Calculated properties

Within PET-OMat-S (machine-learned potential), In3SbP2 (I-4m2) is found to have a volume of the unit cell (Z = 2) of 355.1 Å³ and a volume per atom of 29.59 Å³.
Within PET-OMat-S (machine-learned potential), BaRh3Pb2 (P6/mmm) is found to have a unit cell volume (6 atoms) of 137.6 Å³.
monoclinic GaAlCu₂Se₂Te₂ (C2) was studied in r2SCAN, where its unit cell volume equals 391.9 Å³ and its number of atoms in the cell equals 16.
Ti3InN (C2/m) was studied in r2SCAN, where its cell volume V equals 300.2 Å³ and its number of formula units Z equals 4.
Within r2SCAN, tetragonal beryllium polyphosphate (BeP₂O₆) (P4₃2₁2) is found to have a volume of the unit cell of 421.9 Å³ and a number of atoms in the cell of 36.
Within optB88-vdW, GaNbO4 (P-4m2) is found to have a unit cell volume (Z = 1) of 63.59 Å³.
Within r2SCAN+rVV10, Ba4O3 (R-3m) is found to have a unit cell volume (hexagonal axes) of 541.0 Å³, a number of formula units Z of 3 and a volume per atom of 25.76 Å³.
Within PBEsol, MnFe3PdNi (Pm) (remark: doubtful) is found to have a conventional cell volume (Z = 1) of 69.51 Å³.
Within PET-OMat-S (machine-learned potential), rhombohedral Mg₂Cd₃S₃Se₂ (R3m) is found to have a cell volume (hexagonal axes) of 792.2 Å³ and a number of atoms in the cell of 30.
Within PET-OMat-S (machine-learned potential), monoclinic NiWHfSi₃ (Pm) is found to have a volume of the unit cell of 89.75 Å³ and a number of atoms in the cell of 6.
monoclinic Ga₆PtNi (C2/m) was studied in r2SCAN, where its unit cell volume (16 atoms) equals 272.2 Å³.
Within PET-OMat-S (machine-learned potential), rhombohedral Na₂ClI (R3̄m) is found to have a unit-cell volume (hexagonal axes) of 345.9 Å³, a number of atoms in the cell of 12 and a volume per atom of 28.83 Å³.
rhombohedral CuBa₂O₂Br (R3̄m) was studied in r2SCAN+rVV10, where its volume of the unit cell (hexagonal axes, Z = 3) equals 462.1 Å³ and its volume per atom equals 25.67 Å³.
Within r2SCAN, monoclinic ZnNa₂GeO₄ (Pc) is found to have a unit-cell volume of 211.7 Å³ and a number of atoms in the cell of 16.
Zr2B2N (P-6m2) was studied in r2SCAN, where its unit cell volume equals 110.0 Å³ and its number of atoms in the cell equals 10.
Within r2SCAN, tetragonal AlInNi₆ (P4/mmm) is found to have a cell volume V (8 atoms) of 94.40 Å³.